| Formula | Space group | Theory | Result |
|---|---|---|---|
| Y4NiZn3 | P4/mmm | r2SCAN | elastic constant (C11) 113 GPa; elastic constant (C12) 48.0 GPa; elastic constant (C13) 51.2 GPa; elastic constant (C33) 103 GPa; elastic constant (C44) 38.3 GPa; elastic constant (C66) 43.9 GPa |
| Ag3(SeO4)F | P-43m | r2SCAN | elastic constant (C11) 75.6 GPa; elastic constant (C12) 69.3 GPa; elastic constant (C44) 7.9 GPa |
| SrMg7Zn5 | Imm2 | r2SCAN | elastic constant (C11) 86.7 GPa; elastic constant (C12) 31.1 GPa; elastic constant (C13) 27.7 GPa; elastic constant (C22) 102 GPa; elastic constant (C23) 14.8 GPa; elastic constant (C33) 106 GPa |
| CrTi2Se4 | C2/m, no. 12 | r2SCAN | elastic constant (C11) 119 GPa; elastic constant (C12) 34.9 GPa; elastic constant (C13) 40.2 GPa; elastic constant (C22) 138 GPa; elastic constant (C23) 36.6 GPa; elastic constant (C33) 117 GPa |
| CaPd3Ga2 | P6/mmm, no. 191 | r2SCAN | elastic constant (C11) 181 GPa; elastic constant (C12) 66.1 GPa; elastic constant (C13) 85.2 GPa; elastic constant (C33) 237 GPa; elastic constant (C44) 55.4 GPa |
| NbS2F2 | P-1 | r2SCAN+rVV10 | elastic constant (C11) 108 GPa; elastic constant (C12) 71.2 GPa; elastic constant (C13) 8.9 GPa; elastic constant (C22) 176 GPa; elastic constant (C23) 13.1 GPa; elastic constant (C33) 34.7 GPa |
| AlTaO4 | Cmmm | r2SCAN | elastic constant (C11) 647 GPa; elastic constant (C12) 36.4 GPa; elastic constant (C13) 90.5 GPa; elastic constant (C22) 360 GPa; elastic constant (C23) 195 GPa; elastic constant (C33) 552 GPa |
| Zr2P | Pnma | r2SCAN | elastic constant (C44) 96.2 GPa; elastic constant (C55) 48.2 GPa; elastic constant (C66) 97.9 GPa |